| Crystal | Space group | System | Theory | Result |
|---|---|---|---|---|
| Co-Ir compound CoIr3 | Pm-3m | - | r2SCAN | states at the Fermi level 0.90 per eV per atom |
| FeTiTe (iron titanium telluride) | F-43m | - | HSE06 | electronic permittivity 17.3; refractive index 4.16; birefringence 0.000; reflectance below the gap 0.375; electronic polarisability 10.1 Å³ per formula unit |
| MgRh2Ge | P4/mmm | - | r2SCAN | wavelength (dip in reflectance) 610 nm; reflectance (dip in reflectance) 48 % |
| Ca2CoPtO6 (calcium cobalt platinum oxide) | P-1 | - | r²SCAN+U | electrons per atom (filled shells, Co 3d) 6.8; band centre from the Fermi level (filled shells, Co 3d) -5.10 eV; electrons per atom (filled shells, Pt 5d) 7.4; band centre from the Fermi level (filled shells, Pt 5d) -4.46 eV; electrons per atom (filled shells, O 2p) 5.1; band centre from the Fermi level (filled shells, O 2p) -2.93 eV |
| Ca-Au-Cd compound CaAu2Cd5 | Immm | - | r2SCAN | bulk modulus 60 GPa |
| BeIn2Po4 | I-4 | - | r²SCAN+rVV10 shifted to the HSE06 gap | refractive index at 589 nm (across c) 4.63; refractive index at 589 nm (along c) 4.34 |
| AgFe2S3 (silver iron sulfide) | P21/c | - | r²SCAN shifted to the HSE06 gap | computed onset above band gap 0.18 eV; onset of direct absorption at 10 per μm 2.59 eV; direct absorption at 589 nm 0.00 per μm; efficiency of an ideal solar cell 0.5 μm thick by direct absorption 14.5 % |
| ordered Ba0.75Sr0.25Au | Im-3m | neutral Ba-site vacancy (VBa), 32-atom simulation cell | HSEsol | density of states within about 0.4 eV of the Fermi level 0.627 states/eV per atom |
| Hg3BeS4 (mercury beryllium sulfide) | I-42m | - | ensemble Monte Carlo (on r²SCAN's valleys corrected by HSE06) | mean velocity of electrons over their first 50 nm at 100 kV/cm 2.91 10⁷ cm/s; drift velocity of electrons at 100 kV/cm 1.36 10⁷ cm/s |
| Pd3BiTe | P2/m | - | r2SCAN | unscreened plasma energy of free electrons 4.05 eV; least unscreened plasma energy over polarisations 3.55 eV; lowest plasmon 13.04 eV; plasmonic quality −ε1/ε2 at 633 nm 0.24; sunlight absorbed by an opaque piece 39 %; daylight through a 10 nm film 31 % |
| As4HgMgSi2 | I-4 | interstitial C (C_{i}) | r²SCAN, against HSE06's band edges | defect's donor level, below the conduction-band bottom 0.92 eV; defect's acceptor level, above the valence-band top 1.31 eV; defect's deepest level, from the nearer band edge 0.56 eV |
| Li3CmTe3 | R-3 | - | r²SCAN+rVV10 | hole mass (in the ab plane) 1.6 m_e; hole mass (along c) 0.33 m_e |
| Co3Ni | P-6m2 | - | WC | density of states within about 0.2 eV of the Fermi level 0.965 states/eV per atom; mean Fermi velocity 3.031 10⁵ m/s; spin polarisation near the Fermi level -67.17 %; largest spin moment on one atom 1.643 μB; orbital moment of the most magnetic element 0.079 μB |
| C18H17ClN2O2 | P-1 | - | r²SCAN+rVV10 | electrons per atom (filled shells, N 2p) 3.1; band centre from the valence band top (filled shells, N 2p) -4.63 eV; electrons per atom (filled shells, Cl 3p) 5.1; band centre from the valence band top (filled shells, Cl 3p) -4.17 eV |
| Ce2Mo2C3 (cerium molybdenum carbide) | C2/m | - | r2SCAN | mean Bader charge (Ce) 1.48 e; mean Bader charge (Mo) 0.91 e; mean Bader charge (C) -1.59 e |
| Ba-Pt compound BaPt | P63/mmc | - | r2SCAN | formation energy -0.90 eV/atom |